* In3AlAs4 in P-43m: r²SCAN+rVV10 unit cell volume 229.4 Å³, number of formula units Z 1, volume per atom 28.67 Å³
* NiCu4S5 in I-4: DFT-r2SCAN unit cell volume (20 atoms) 338.8 Å³
* Lu2HgSe2S2 in R-3m: r²SCAN+rVV10 unit cell volume (hexagonal axes, 21 atoms) 573.9 Å³
* MnSn4Te5 in I4: r²SCAN+rVV10 unit cell volume (Z = 2) 607.6 Å³
* barium silicofluoride (BaSiF6) in R-3m: DFT-r2SCAN unit cell volume (hexagonal axes) 313.2 Å³, number of formula units Z 3
* Ta4TiCN4 in P3m1: DFT-PBEsol unit cell volume 105.8 Å³, number of atoms in the cell 10
* Si2CGe in P-4m2: DFT-PBE unit cell volume 61.13 Å³, number of formula units Z 1
* Na2TiTe3O12 in C2/m: DFT-r2SCAN unit cell volume (36 atoms) 517.0 Å³, volume per atom 14.36 Å³
* BeAl4B7 in P-6m2: DFT-r2SCAN unit cell volume (Z = 1) 103.9 Å³
* ScMg2Pt2 in Pmmn: DFT-r2SCAN unit cell volume (Z = 2) 191.9 Å³
* W2SSe3 in P3m1: PBE+D3(BJ) unit cell volume 115.3 Å³, number of atoms in the cell 6, volume per atom 19.22 Å³
* Zr5CdPb3 in P6_3/mcm: PET-MAD-S 1.6 (machine-learned potential) unit cell volume (18 atoms) 410.4 Å³, volume per atom 22.80 Å³
* La2YIn3Se6 in C2/m: SevenNet-0 (machine-learned potential) unit cell volume 736.8 Å³, number of atoms in the cell 24
* Li3Cu4Se4 in C2/m: r²SCAN+rVV10 unit cell volume (22 atoms) 364.5 Å³
* face-centered cubic thallium metal: MACE-MPA-0 (machine-learned potential) unit cell volume (4 atoms) 125.2 Å³, volume per atom 31.30 Å³
* Pb2HfTaO6 in P4/mmm: MACE-MPA-0 (machine-learned potential) unit cell volume (10 atoms) 140.4 Å³
* Fe4Ni5 in I4/mmm: DFT-r2SCAN unit cell volume 200.9 Å³, number of atoms in the cell 18
* BaNiS2 in Cmcm: r²SCAN+rVV10 unit cell volume (Z = 4) 376.5 Å³
* C15 LaPt2 in Fd-3m: WC unit cell volume 469.2 Å³, number of atoms in the cell 24, volume per atom 19.55 Å³
* silver(I) nitrate (AgNO3) in R-3c: DFT-r2SCAN unit cell volume (hexagonal axes) 389.4 Å³, number of atoms in the cell 30
* AgMnSbCl6 in P-31c: r²SCAN+U+rVV10 unit cell volume 445.9 Å³, number of atoms in the cell 18
* AlB2-type zirconium boride: SCAN unit cell volume (Z = 1) 30.71 Å³, volume per atom 10.24 Å³
* Ga3PSb2 in I-4m2: WC unit cell volume (Z = 2) 308.3 Å³, volume per atom 25.69 Å³
* IrRhNiAl3 in P3m1: SevenNet-0 (machine-learned potential) unit cell volume (6 atoms) 79.73 Å³, volume per atom 13.29 Å³
* La4YSc in Cmmm: DFT-r2SCAN unit cell volume 421.3 Å³, number of atoms in the cell 12
* CrIr in Pmma: DFT-PBE unit cell volume 52.32 Å³, number of atoms in the cell 4
* Au2ZnGeTe4 in I-4: HISS unit cell volume 470.5 Å³, number of formula units Z 2
* Ti6AlGa2N3 in C2/c: PET-OMat-S (machine-learned potential) unit cell volume (Z = 4) 636.5 Å³
* W2CuGa in Pmmm: PET-MAD-S 1.6 (machine-learned potential) unit cell volume (Z = 1) 57.90 Å³
* CuF in P63mc: SevenNet-l3i5 (machine-learned potential) unit cell volume 47.32 Å³, number of formula units Z 2
* NaSr2AsI2 in P-6m2: rSCAN unit cell volume 215.6 Å³, number of atoms in the cell 6
* KLaSn2O6 in I-42m: DFT-PBEsol unit cell volume 265.2 Å³, number of atoms in the cell 20